NbTaCs2O6 (space group Pmm2); MACE-MPA-0 (machine-learned potential); volume of the unit cell 191.1 Å³; number of formula units Z 1
Ge3SiO8 (space group P2/m); vdW-DF3-opt1; volume of the unit cell 108.4 Å³; number of formula units Z 1
InNi4Sc (space group F-43m); WC; volume of the unit cell (Z = 4) 316.5 Å³
ZrBi2Cu2O4Se2 (space group I4/mmm); rev-vdW-DF2; volume of the unit cell 340.9 Å³; number of atoms in the cell 22
GaNaH4 (space group Cmcm); r2SCAN; volume of the unit cell 269.0 Å³; number of formula units Z 4
wurtzite-derived MgGeN2; r2SCAN; volume of the unit cell 187.8 Å³; number of formula units Z 4; volume per atom 11.74 Å³
Mo3Zn2O8 (space group P63mc); r2SCAN; volume of the unit cell (Z = 2) 285.5 Å³
SnPbSSe (space group R3m); PET-MAD-S 1.6 (machine-learned potential); volume of the unit cell (hexagonal axes) 325.3 Å³; number of formula units Z 3
AlGa2P3 (space group P3m1); r2SCAN+rVV10; volume of the unit cell (6 atoms) 121.1 Å³
CuLa3 (space group Pnma); r2SCAN; volume of the unit cell (16 atoms) 510.9 Å³
Sn2CuNi8Co (space group P3m1); HSE06 (remark: doubtful: the cell isn't fully relaxed); volume of the unit cell 151.9 Å³; number of formula units Z 1
NbLuO4 (space group I41/amd); PET-OMAD-S (machine-learned potential); volume of the unit cell (24 atoms) 338.6 Å³
BaLaLi10 (space group Pmmm); PBE; volume of the unit cell (12 atoms) 313.8 Å³
Be3FeHf2 (space group P63/mmc); r2SCAN; volume of the unit cell (Z = 2) 157.2 Å³; volume per atom 13.10 Å³
Hg2MgS3 (space group P3m1); PBEsol; volume of the unit cell (6 atoms) 146.9 Å³
YTiSi (space group F-43m); r2SCAN; volume of the unit cell (12 atoms) 276.1 Å³